Co₁₀Ge₃O₁₆ in R3̄m / r²SCAN+U / bulk over shear modulus 2.32 / longitudinal sound speed 6.95 km/s / transverse sound speed 3.64 km/s / mean sound speed 4.07 km/s / Debye temperature 558 K / minimum lattice thermal conductivity 1.7 W/(m K)
Hf4PdAg in P4/mmm / r²SCAN (remark: metallic, and in good metals electrons carry most of the heat) / bulk over shear modulus 2.59 / longitudinal sound speed 3.92 km/s / transverse sound speed 1.98 km/s / mean sound speed 2.22 km/s / Debye temperature 244 K / minimum lattice thermal conductivity 0.60 W/(m K)
KBaSbO₄ in I4mm / r²SCAN / bulk over shear modulus 1.92 / longitudinal sound speed 5.43 km/s / transverse sound speed 3.01 km/s / mean sound speed 3.35 km/s / Debye temperature 400 K / minimum lattice thermal conductivity 1.0 W/(m K)
Ag2SiS3 in Cmc21 / r²SCAN / bulk over shear modulus 3.85 / longitudinal sound speed 4.16 km/s / transverse sound speed 1.83 km/s / mean sound speed 2.06 km/s / Debye temperature 222 K / minimum lattice thermal conductivity 0.57 W/(m K)
Ca₃Pd₃Ge₂ in Pnma / r²SCAN (remark: metallic, and in good metals electrons carry most of the heat) / bulk over shear modulus 2.56 / longitudinal sound speed 4.22 km/s / transverse sound speed 2.14 km/s / mean sound speed 2.40 km/s / Debye temperature 258 K / minimum lattice thermal conductivity 0.62 W/(m K)
Ir2TaGa in I4/mmm / r²SCAN (remark: metallic, and in good metals electrons carry most of the heat) / bulk over shear modulus 2.83 / longitudinal sound speed 4.82 km/s / transverse sound speed 2.36 km/s / mean sound speed 2.65 km/s / Debye temperature 321 K / minimum lattice thermal conductivity 0.87 W/(m K)
CaRhIn₆ in P4/mmm / r²SCAN (remark: metallic, and in good metals electrons carry most of the heat) / bulk over shear modulus 2.69 / longitudinal sound speed 3.60 km/s / transverse sound speed 1.80 km/s / mean sound speed 2.01 km/s / Debye temperature 205 K / minimum lattice thermal conductivity 0.47 W/(m K)
K₂PdCl₄ (potassium palladium(II) chloride) in P4/mmm / r²SCAN+rVV10 / bulk over shear modulus 1.67 / longitudinal sound speed 3.34 km/s / transverse sound speed 1.93 km/s / mean sound speed 2.14 km/s / Debye temperature 210 K / minimum lattice thermal conductivity 0.43 W/(m K)
Mn₅Al in C2/m / r²SCAN (remark: metallic, and in good metals electrons carry most of the heat) / bulk over shear modulus 1.14 / longitudinal sound speed 5.25 km/s / transverse sound speed 3.34 km/s / mean sound speed 3.67 km/s / Debye temperature 449 K / minimum lattice thermal conductivity 1.1 W/(m K)
Mn₂Pd₉Au in P4/mmm / r²SCAN (remark: metallic, and in good metals electrons carry most of the heat) / bulk over shear modulus 3.07 / longitudinal sound speed 4.53 km/s / transverse sound speed 2.16 km/s / mean sound speed 2.43 km/s / Debye temperature 293 K / minimum lattice thermal conductivity 0.81 W/(m K)
Sr₂Pt₄ZnSi₃ in P4̄m2 / r²SCAN (remark: metallic, and in good metals electrons carry most of the heat) / bulk over shear modulus 3.96 / longitudinal sound speed 4.11 km/s / transverse sound speed 1.79 km/s / mean sound speed 2.02 km/s / Debye temperature 227 K / minimum lattice thermal conductivity 0.61 W/(m K)
Na₅ErMo₄O₁₆ in I4₁/a / r²SCAN / bulk over shear modulus 2.33 / longitudinal sound speed 4.63 km/s / transverse sound speed 2.42 km/s / mean sound speed 2.70 km/s / Debye temperature 334 K / minimum lattice thermal conductivity 0.91 W/(m K)
MnInGaF₆ in P312 / r²SCAN+U / bulk over shear modulus 3.38 / longitudinal sound speed 3.67 km/s / transverse sound speed 1.69 km/s / mean sound speed 1.90 km/s / Debye temperature 222 K / minimum lattice thermal conductivity 0.60 W/(m K)
Sr₂GeSi in Amm2 / r²SCAN (remark: metallic, and in good metals electrons carry most of the heat) / bulk over shear modulus 1.37 / longitudinal sound speed 4.65 km/s / transverse sound speed 2.83 km/s / mean sound speed 3.13 km/s / Debye temperature 306 K / minimum lattice thermal conductivity 0.62 W/(m K)
Hf3TiZn2 in P4mm / r²SCAN (remark: metallic, and in good metals electrons carry most of the heat) / bulk over shear modulus 1.85 / longitudinal sound speed 4.38 km/s / transverse sound speed 2.46 km/s / mean sound speed 2.73 km/s / Debye temperature 307 K / minimum lattice thermal conductivity 0.73 W/(m K)
Sr3ZnGa in Cmcm / r²SCAN+rVV10 (remark: metallic, and in good metals electrons carry most of the heat) / bulk over shear modulus 1.46 / longitudinal sound speed 3.40 km/s / transverse sound speed 2.03 km/s / mean sound speed 2.25 km/s / Debye temperature 208 K / minimum lattice thermal conductivity 0.40 W/(m K)